Simulation summary

crystal & space group & method & result \\
\hline
Ca$_3$Pd$_7$Ge$_4$ & C2/m & r2SCAN meta-GGA & mean Bader charge (Ca) 1.40 e; mean Bader charge (Pd) -0.57 e; mean Bader charge (Ge) -0.05 e \\
NaHgBrF$_2$ & P2$_1$/m & r2SCAN+rVV10 & mean Bader charge (Na) 0.90 e; mean Bader charge (Hg) 1.06 e; mean Bader charge (Br) -0.42 e; mean Bader charge (F) -0.77 e \\
Bi$_4$O$_4$Se$_3$ & Amm2 & r2SCAN meta-GGA & mean Bader charge (Bi) 1.76 e; mean Bader charge (O) -1.24 e; mean Bader charge (Se) -0.69 e \\
Sc$_4$NiB$_{14}$ & P4/mnc & r2SCAN meta-GGA & mean Bader charge (Sc) 1.70 e; mean Bader charge (Ni) -0.14 e; mean Bader charge (B) -0.48 e \\
BaMg$_6$Ag$_2$ & P4/mmm & r2SCAN meta-GGA & mean Bader charge (Ba) 1.22 e; mean Bader charge (Mg) 0.45 e; mean Bader charge (Ag) -1.97 e \\
LaMg$_3$Sn$_2$ & C2/m & r2SCAN meta-GGA & mean Bader charge (La) 1.40 e; mean Bader charge (Mg) 1.27 e; mean Bader charge (Sn) -2.60 e \\
ScZr2Au & P4mm & r2SCAN meta-GGA & mean Bader charge (Sc) 1.31 e; mean Bader charge (Zr) 0.16 e; mean Bader charge (Au) -1.64 e \\
GdH$_3$ & P6$_3$/mmc & r2SCAN meta-GGA & mean Bader charge (Gd) 1.87 e; mean Bader charge (H) -0.62 e \\